DFT results

Q: What does GGA-PBE give for TlSrWNbO6 [F-43m]?
A: The volume of the unit cell is 529.3 Å³ and the number of formula units Z is 4.

Task: estimate the MACE-MPA-0 (machine-learned potential) result for SrCaNi2Ag2Si4 [C222].
Answer: unit cell volume (20 atoms) 359.8 Å³

Q: What does r²SCAN+rVV10 give for ZrPt2Sn3 [Pn-3m]?
A: The cell volume is 262.0 Å³, the number of formula units Z is 2 and the volume per atom is 21.83 Å³.

Task: estimate the GGA-PBEsol result for B1 AgCl.
Answer: unit cell volume (Z = 4) 161.5 Å³

Task: estimate the GGA-PBEsol result for InGaAsP [P-4m2].
Answer: volume of the conventional unit cell 191.6 Å³, number of formula units Z 2 and volume per atom 23.95 Å³

Task: estimate the GGA-PBEsol result for In2Ga3P4Sb [R3m].
Answer: cell volume (hexagonal axes) 715.6 Å³, number of atoms in the cell 30 and volume per atom 23.85 Å³

Task: estimate the PBE+D3(BJ) result for YVSe2Te2 [P-6m2].
Answer: volume of the conventional unit cell 152.3 Å³, number of atoms in the cell 6 and volume per atom 25.38 Å³

Q: What does r²SCAN give for Pb7S5Se2 [C2/m]?
A: The unit cell volume is 768.4 Å³ and the number of formula units Z is 2.

Task: estimate the r²SCAN result for Zn6S3Te2Se [C2].
Answer: volume of the conventional unit cell 549.7 Å³, number of formula units Z 2 and volume per atom 22.90 Å³

Task: estimate the PET-MAD-S 1.6 (machine-learned potential) result for B20 AlPt.
Answer: volume of the conventional unit cell 116.4 Å³, number of formula units Z 4 and volume per atom 14.55 Å³

Task: estimate the r²SCAN+SOC result for TaNb2Si3Ge3 [C2].
Answer: volume of the conventional unit cell (Z = 2) 275.4 Å³

Q: What does GGA-PBEsol give for ScVCr2O6 [R3] (remark: not the ground state)?
A: The unit cell volume (hexagonal axes, Z = 3) is 303.4 Å³.